{"formula": "Ca4Ir2O9", "sg": "C2/m", "xc": "DFT (r2SCAN)", "remark": "the magnetic order is undecided", "maximum local moment m_max [Bohr magnetons]": 0.86, "saturation magnetization [T]": 0.24, "unsigned degree of spin polarisation at EF [%]": 100}
{"formula": "Ti2ZnN MAX phase", "xc": "DFT (r2SCAN)", "CIELAB lightness": 75, "a* (CIELAB colour)": 4, "CIE b*": -3, "chroma in the CIE L*a*b* colour space": 5}
{"formula": "HfZr2B2", "sg": "C2/m", "xc": "DFT (r2SCAN)", "electronic density of states near the Fermi level (within about 0.4 eV) [states/eV per atom]": 0.559, "highest zone-center phonon frequency of the computed cell [1/cm]": 568.2}
{"formula": "beta-boron suboxide", "xc": "DFT (r2SCAN)", "highest polar LO phonon frequency [1/cm]": 1152}
{"formula": "YAg3S3", "sg": "R-3", "xc": "DFT (r2SCAN)", "energy above the hull (EAH) [meV/atom]": 31, "E_coh per atom [eV atom⁻¹]": 4.00, "theoretical density [g/cc]": 5.62}
{"formula": "ZrTi2AuC", "sg": "P4/mmm", "xc": "DFT (r2SCAN)", "theoretical electronic band gap Eg with SOC included [eV]": 0.00}
{"formula": "Ca2IrPtAl4", "sg": "Amm2", "xc": "DFT (r2SCAN)", "bandwidth of hyperbolic dispersion [eV]": 0.00, "mean imaginary part of the interband dielectric function from 800 to 2500 nm": 28}
{"formula": "KSmF4", "sg": "Pnma", "xc": "r²SCAN shifted to the HSE06 gap", "remark": "4f levels left out", "photon energy hν at the 1 per micron onset of direct absorption [eV]": 9.64, "theoretical offset of the absorption onset above the band gap [eV]": 0.10, "photon energy hν at the 10 per micron onset of direct absorption [eV]": 10.22, "direct-transition absorption coefficient α(589 nm) [per μm]": 0.00, "ideal solar cell efficiency for a 0.5 μm thick absorber with direct absorption only [%]": 0.0}
{"formula": "EuZn2Si2O7", "sg": "Cmcm", "xc": "DFT (r2SCAN)", "volume [Å3/atom]": 13}
{"formula": "C21H15BiO6", "sg": "R3", "xc": "hybrid DFT (HSE06)", "theoretical electronic band gap [eV]": 4.4}
{"formula": "RuNi2Pt2Pd", "sg": "I4mm", "xc": "PET-OMat-S (machine-learned potential)", "E_form [eV atom⁻¹]": 0.0}
{"formula": "Ni5InSi", "sg": "P4/mmm", "xc": "DFT (r2SCAN)", "maximum ρλ over the transport axes [×10⁻¹⁶ Ω m²]": 13.0}
{"formula": "Ag5MgSbO6", "sg": "P-31c", "xc": "DFT (r2SCAN)", "largest phonon frequency in the Brillouin zone [1/cm]": 654, "average phonon frequency [1/cm]": 280, "Debye temp. (from avg. phonon frequency) [K]": 537, "largest gap in the vibrational density of states (VDOS) [1/cm]": 17, "ZPVE [meV/atom]": 52.0, "isochoric specific heat capacity (298 K) [J g⁻¹ K⁻¹]": 0.345}
{"formula": "bismuth disulfide", "sg": "C2/m", "xc": "r²SCAN+rVV10", "E_form [eV atom⁻¹]": -0.3}
{"formula": "CaZr0.75Hf0.25O3/PbZr0.75Ti0.25O3 on CaZrO3(001)", "xc": "a dielectric-dependent hybrid + spin-orbit coupling", "remark": "this method failed a lab check: barrier for electrons", "CBO (PbZr0.75Ti0.25O3 − CaZr0.75Hf0.25O3) [eV]": -2.01}
{"formula": "TaV2Te6", "sg": "C2/m", "xc": "r²SCAN+rVV10", "compression modulus [GPa]": 30}
{"formula": "Ba2PdPtZn6", "sg": "Fm-3m", "xc": "DFT (r2SCAN)", "Zn 3d electron count per atom (filled states)": 10, "mean energy of the filled zinc 3d states measured from the Fermi level [eV]": -7.39}
{"formula": "Ba2Au5Ga", "sg": "I4mm", "xc": "DFT (r2SCAN)", "Ga quadrupolar coupling constant CQ (absolute value) [MHz]": 10.9, "highest Ga NQR frequency [MHz]": 5.45}
{"formula": "Ca2Pd2In", "sg": "Immm", "xc": "rev-vdW-DF2", "remark": "doubtful: it includes the strain energy of another functional's geometry", "E_form [eV atom⁻¹]": -0.7}
{"formula": "Sc2Zn3Ge3", "sg": "Pmmm", "xc": "DFT (r2SCAN)", "volume [Å3/atom]": 17}
{"formula": "TiTaMo2", "sg": "P4/mmm", "xc": "DFT (r2SCAN)", "distance between the nearest tantalum and molybdenum atoms [Å]": 2.76, "distance between the nearest titanium and molybdenum atoms [Å]": 2.76}
{"formula": "Ca2MgPt2In3", "sg": "Cm", "xc": "DFT (r2SCAN)", "modulus of rigidity [GPa]": 25.3, "Young's modulus of elasticity [GPa]": 67.5, "Poisson's ratio": 0.34, "theoretical density [g/cc]": 7.71, "hydrostatic bulk modulus [GPa]": 67.9, "universal anisotropy index (5G_V/GR + KV/KR − 6)": 2.5}
{"formula": "K4Pa3Si4O17", "sg": "C2/m", "xc": "DFT (r2SCAN)", "energy above the hull (EAH) [meV/atom]": 6, "E_coh per atom [eV atom⁻¹]": 6.35, "theoretical density [g/cc]": 4.20, "formation energy with SOC [eV atom⁻¹]": -3.164}
{"formula": "Ca2Zn5In", "sg": "Cmcm", "xc": "DFT (r2SCAN)", "Zn 3d electron count per atom (filled states)": 10, "mean energy of the filled zinc 3d states measured from the Fermi level [eV]": -7.42, "In 5s electron count per atom (filled states)": 1.6, "mean energy of the filled indium 5s states measured from the Fermi level [eV]": -5.58, "In 5p electron count per atom (filled states)": 3.4, "mean energy of the filled indium 5p states measured from the Fermi level [eV]": -1.85}